DFT results

[r2SCAN] MgZrPd₂Zn₂ (#164): color coordinate L* = 76, CIELAB a* = 3, b* = -1, C* (CIELAB color) = 3
[r2SCAN] Zr₄As₃ (#220): color coordinate L* = 76, CIELAB a* = 1, b* = 12, C* (CIELAB color) = 12
[r2SCAN] YIrAsO (#129): color coordinate L* = 66, CIELAB a* = -5, b* = -4, C* (CIELAB color) = 7
[r2SCAN] Y₂Ru₅SiB₂ (#127): color coordinate L* = 70, CIELAB a* = 3, b* = -1, C* (CIELAB color) = 3
[r2SCAN] TaPtCu (#187): color coordinate L* = 77, CIELAB a* = -2, b* = -4, C* (CIELAB color) = 5
[r2SCAN] HfNbRh₆ (#123): color coordinate L* = 83, CIELAB a* = -4, b* = 4, C* (CIELAB color) = 5
[r2SCAN] NaPtCd₂ (#225): color coordinate L* = 84, CIELAB a* = 9, b* = 15, C* (CIELAB color) = 18
[r2SCAN] MgPt₆Zn (#123): color coordinate L* = 85, CIELAB a* = -4, b* = 1, C* (CIELAB color) = 4
[r2SCAN] Ca₂Pd₃ZnGe₄ (#115): color coordinate L* = 82, CIELAB a* = -1, b* = 22, C* (CIELAB color) = 22
[r2SCAN] V₁₂Rh₃Ga (#47): color coordinate L* = 86, CIELAB a* = -2, b* = 6, C* (CIELAB color) = 6
[r2SCAN] YCmO₄ (#166): color coordinate L* = 59, CIELAB a* = 0.00, b* = 25, C* (CIELAB color) = 25
[r2SCAN] InGa3 (Cmcm): color coordinate L* = 95, CIELAB a* = 0.00, b* = 0.00, C* (CIELAB color) = 0.00
[r2SCAN] Cu4Au (C2/m): color coordinate L* = 84, CIELAB a* = 1, b* = 7, C* (CIELAB color) = 7
[r2SCAN] Rh₃CuGa₄ (#139): color coordinate L* = 76, CIELAB a* = 4, b* = 5, C* (CIELAB color) = 7
[r2SCAN] Tm₅In₃ (#193): color coordinate L* = 80, CIELAB a* = -4, b* = 12, C* (CIELAB color) = 13
[r2SCAN] ScZrSi2 (Amm2): color coordinate L* = 73, CIELAB a* = 1, b* = -2, C* (CIELAB color) = 2
[r2SCAN] CrMn₆GaN₂ (#123): color coordinate L* = 72, CIELAB a* = 0.00, b* = 0.00, C* (CIELAB color) = 0.00
[r2SCAN] La₃Pd₄Si₄ (#71): color coordinate L* = 68, CIELAB a* = 7, b* = 0.00, C* (CIELAB color) = 7
[r2SCAN] Sr5Pd3 (I4/mcm): color coordinate L* = 75, CIELAB a* = 3, b* = 2, C* (CIELAB color) = 4
[r2SCAN] YPd₄CuZn₂ (#166): color coordinate L* = 79, CIELAB a* = 2, b* = 4, C* (CIELAB color) = 5
[r2SCAN] Y₂IrSi (#11): color coordinate L* = 73, CIELAB a* = 4, b* = 7, C* (CIELAB color) = 8
[r2SCAN] BaPdAuSn2 (P4/nmm): color coordinate L* = 83, CIELAB a* = -2, b* = 17, C* (CIELAB color) = 17
[r2SCAN] NiCu₃ (#225): color coordinate L* = 84, CIELAB a* = 0.00, b* = 4, C* (CIELAB color) = 4
[r2SCAN] Ca₂LaGe₄ (#71): color coordinate L* = 68, CIELAB a* = -4, b* = -7, C* (CIELAB color) = 8